DFT results

GGA-PBEsol run on YCa (space group R-3m, rhombohedral) finished: phonon-limited resistivity at 300 K along the best direction = 74.39 μΩ cm, ratio of the highest to the lowest resistivity by direction = 3.20, phonon-limited resistivity at 77 K by Ziman's formula = 19.39 μΩ cm, rise of the phonon-limited resistivity with temperature at 300 K = 0.346 % per K, Drude lifetime of the electrons at 300 K = 12.5 fs, plasma energy in PBEsol = 2.01 eV